Simulation summary

Sr4P2BrI (R-3m, No. 166) / PBEsol / elastic constant C13: 19.55 GPa / elastic constant C33: 47.09 GPa / elastic constant C44: 19.50 GPa / Poisson's ratio (Hill average): 0.244 / longitudinal speed of sound in a polycrystal: 3.831 km/s / transverse speed of sound in a polycrystal: 2.228 km/s
Ni3Sb (Pm-3m, No. 221) / r2SCAN / density of states within about 0.4 eV of the Fermi level: 0.755 states/eV per atom
film of Mg3Sb2(10-11) [P-3m1] on SnO2(100) [P42/mnm] / r2SCAN+rVV10 / work of separation: 1.15 J/m² / shortest distance across: 1.91 Å / interface dipole: -1.70 eV
Al2AsP (P-4m2, No. 115), p-type carriers / HSE06 with spin–orbit coupling / Seebeck coefficient at 300 K (doping 1e+18 per cm³): 508 μV/K / Seebeck coefficient at 300 K (doping 1e+19 per cm³): 317 μV/K / Seebeck coefficient at 300 K (doping 1e+20 per cm³): 156 μV/K / Seebeck coefficient at 300 K (doping 1e+21 per cm³): 56 μV/K
TiSnS2Se2 (P-3m1, No. 164), at the lattice parameters of TiPtS2Se2 / r2SCAN+D3(BJ) / density of states within about 0.4 eV of the Fermi level: 0.210 states/eV per atom
Bi2Se3 (C2/m), holes / r2SCAN with spin–orbit coupling (remark: The undoped crystal's own electrons and holes change the coefficient by 10 μV/K or more up to 10¹⁹ per cm³ at 600 K and up to 10²⁰ at 900 K, and the second set's often at heavier doping and lower temperature too. Those values, of which some even have their sign reversed, hang on the gap, and on giving electrons and holes the same relaxation time. r2SCAN usually makes a gap too narrow. HSE06 gives these bands a gap of 0.57 eV) / Seebeck coefficient at 900 K (doping 1e+18 per cm³): -99 μV/K / Seebeck coefficient at 900 K (doping 1e+19 per cm³): 34 μV/K / Seebeck coefficient at 900 K (doping 1e+20 per cm³): 299 μV/K / Seebeck coefficient at 900 K (doping 1e+21 per cm³): 138 μV/K
CrCo5Pt6 (Immm, No. 71) / r2SCAN with spin–orbit coupling / spin magnetisation: 0.63 T
HoAu2 (I4/mmm, No. 139) / r2SCAN / phonon energy below which half of the resistivity at 77 K lies: 8.5 meV
PuIrSn (P-62m, No. 189) / r2SCAN / states at the Fermi level: 0.70 per eV per atom
MnFeGaO4 (Imma, No. 74) / HSE06 / free path beyond which half of the heat is carried at 300 K by the Boltzmann equation in HSE06: 111.6 nm / share of the heat-carrying phonons' scattering that is by four-phonon collisions at 300 K by the Boltzmann equation in HSE06: 4.3 %
Mg2Al4ZrSiN8 (P1) / r2SCAN / energy above competing phases: 77 meV/atom
Cs6Pb2O5 (P-1, No. 2) / r2SCAN+rVV10 / volume: 27.9 Å³ per atom